Calculated properties

BaPd4O8 [R-3m] by PET-OMat-S (machine-learned potential) => unit cell volume (hexagonal axes) 653.2 Å³, number of atoms in the cell 39
Ga2IrCo2 [P2/m] by LDA => unit cell volume (Z = 2) 119.3 Å³
Pt3Rh [Cmmm] by r2SCAN => unit cell volume (Z = 2) 119.8 Å³
Ni3Nb3C [Fd-3m] by PBE => unit cell volume 1480 Å³, number of atoms in the cell 112
alpha-chromic oxide by CHGNet 0.3.0 (machine-learned potential) => unit cell volume (hexagonal axes, 30 atoms) 308.6 Å³
Al2AsN [P-4m2] by PET-OMat-S (machine-learned potential) => unit cell volume 63.98 Å³, number of formula units Z 1
RhTl2RbBr6 [P21/c] by r2SCAN+rVV10 => unit cell volume 637.2 Å³, number of atoms in the cell 20, volume per atom 31.86 Å³
W2Si [I4/mcm] by r2SCAN => unit cell volume (12 atoms) 172.9 Å³
GeO2 (germanium oxide) [Pna21] by vdW-DF3-opt2 => unit cell volume (12 atoms) 177.8 Å³
TaPt [P4/nmm] by MS-B86bl => unit cell volume 65.89 Å³, number of formula units Z 2, volume per atom 16.47 Å³
tetragonal YLiO2 by r2SCAN => unit cell volume (16 atoms) 203.5 Å³
SrPtBi [Pnma] by r2SCAN => unit cell volume 312.7 Å³, number of formula units Z 4, volume per atom 26.06 Å³
Cu3Au5In [Imm2] by r2SCAN => unit cell volume 289.2 Å³, number of atoms in the cell 18
Sn5Mg [Cmmm] by r2SCAN => unit cell volume (12 atoms) 312.9 Å³, volume per atom 26.08 Å³
NbPbS2 [P63/mmc] by r2SCAN => unit cell volume (Z = 2) 176.1 Å³
Cu2Mg2Ba [I4/mmm] by PET-OMat-S (machine-learned potential) => unit cell volume (Z = 2) 238.5 Å³, volume per atom 23.85 Å³
Bi2CsF7 [Cmmm] by HSE06 => unit cell volume 398.2 Å³, number of formula units Z 2
K3Sb (tripotassium antimonide) [P63/mmc] by r2SCAN => unit cell volume (Z = 2) 344.4 Å³
Ta3Ag [Cmmm] by HSEsol => unit cell volume (8 atoms) 139.0 Å³
Sn2La5C2 [Pbam] by r2SCAN => unit cell volume 511.4 Å³, number of atoms in the cell 18
MgLu2GeO6 [R3] by r2SCAN+SOC => unit cell volume (hexagonal axes) 332.3 Å³, number of formula units Z 3
BaMg2Au [Cmcm] by r2SCAN => unit cell volume 455.4 Å³, number of atoms in the cell 16
NCl3 (trichloroamine) [P63] by optB86b-vdW => unit cell volume (Z = 2) 184.6 Å³
NpMnRbO6 [P312] by r2SCAN+U => unit cell volume (9 atoms) 150.4 Å³
GaSbAs2 [R-3m] by HSE06 => unit cell volume (hexagonal axes, 12 atoms) 256.7 Å³, volume per atom 21.39 Å³
ScPd8Al2 [Immm] by r2SCAN => unit cell volume (Z = 2) 337.3 Å³
Zn2RbCsSbP [P-3m1] by HSEsol => unit cell volume 366.0 Å³, number of formula units Z 2, volume per atom 30.50 Å³
Pd6MnZn [P4/mmm] by PBEsol => unit cell volume (8 atoms) 113.8 Å³
SnPtY [P-62m] by r2SCAN => unit cell volume 194.8 Å³, number of formula units Z 3
RhLi [P-6m2] by PBEsol => unit cell volume 26.20 Å³, number of formula units Z 1, volume per atom 13.10 Å³
Zr3GeO8 [I-42m] by rigid-ion Morse (force field) => unit cell volume (24 atoms) 265.9 Å³
Ni2TaZrGe4 [P4mm] by PBEsol => unit cell volume (8 atoms) 120.9 Å³, volume per atom 15.11 Å³